DFT results

Within r2SCAN+rVV10, KBiSn2Br8 (space group P2/m) is found to have a distance to the next valence band of 0.53 eV.

CaLiAs (space group No. 62) was studied in r2SCAN, where its electrons per atom (filled shells, As 4s) equals 1.7, its band centre from the valence band top (filled shells, As 4s) equals -9.87 eV, its electrons per atom (filled shells, As 4p) equals 5.0 and its band centre from the valence band top (filled shells, As 4p) equals -1.78 eV.

Ga5Co3Y2 (space group No. 72) was studied in r2SCAN, where its magnetic moment equals 0.08 μB per atom.

Within r2SCAN, ZnNi6Mn (space group No. 225) is found to have a density of 8.85 g/cm³, an energy above competing phases of 26 meV/atom, a cohesive energy of 4.20 eV/atom and a states at Fermi level of 0.53 per eV per atom.

C7H6Cl2O3S (space group No. 2) was studied in r2SCAN+rVV10 shifted to the HSE06 gap, where its onset of direct absorption at 1 per μm equals 3.72 eV, its calculated onset above band gap equals 0.12 eV, its onset of direct absorption at 10 per μm equals 5.49 eV, its direct absorption at 589 nm equals 0.00 per μm and its efficiency of an ideal solar cell 0.5 μm thick by direct absorption equals 0.5 %.

Ca2InBi6 (space group C2/m) was studied in r2SCAN+rVV10, where its field gradient Vzz (Ca) equals 0.46 ×10²¹ V/m², its field gradient's asymmetry (Ca) equals 0.12, its quadrupole coupling size (Ca) equals 0.456 MHz, its highest NQR line (Ca) equals 0.098 MHz, its field gradient Vzz (In) equals 5.21 ×10²¹ V/m² and its field gradient's asymmetry (In) equals 0.72.

MgGa2Se4 (space group P-42m) was studied in r2SCAN-L, where its electron effective mass equals 0.18 electron masses.

Within r2SCAN, Mg3LaP3 (space group No. 148) is found to have an elastic constant (C11) of 116 GPa, an elastic constant (C12) of 42.2 GPa, an elastic constant (C13) of 37.1 GPa, an elastic constant (C33) of 99.9 GPa, an elastic constant (C44) of 48.2 GPa and an elastic constant (C14) of 1.1 GPa.

Within r2SCAN+U, IrCoSr3O6 (space group No. 15) is found to have a mean phonon frequency (Sr) of 147 cm-1, a mean phonon frequency (Co) of 167 cm-1, a mean phonon frequency (Ir) of 190 cm-1 and a mean phonon frequency (O) of 391 cm-1.

IrCu2O6 (space group No. 58) was studied in r2SCAN, where its wavelength (dip in reflectance) equals 720 nm and its reflectance (dip in reflectance) equals 51 %.

The Eu_Zr defect in ordered Zr0.75Ti0.25O2 (space group No. 121) (2a (0, 0, 0), allowed μi giving the lowest defect ΔHf) was studied in r2SCAN with HSE06 band edges, where its formation energy with Fermi level at valence band top (charge 0) equals 2.51 eV, its formation energy with Fermi level at valence band top (charge -1) equals 2.62 eV and its formation energy with Fermi level at valence band top (charge -2) equals 6.28 eV.

K2MgPt2O6 (space group C2/m) was studied in r2SCAN, where its distance to the next valence band equals 0.05 eV.